compound; symmetry; system; functional; result
As2Sb2SeTe5; Cm; neutral As vacancy (next to 6 Te), 30-atom cell, from the pure elements; DFT (PBE); E_f 1.00 eV
Sc₂Mg₄Cu₅Zn₃; R-3m; -; r2SCAN meta-GGA; average volume per atom 15.7 Å3/atom
LuPt₂Cu; Fm-3m; -; r2SCAN meta-GGA; "density 15.76 g/cm³; cohesive energy Ec 5.67 eV per atom; Fermi-level density of states 0.48 per eV per atom"
Cr₈O₁₁; P2; -; r2SCAN+U; average volume per atom 10.2 Å3/atom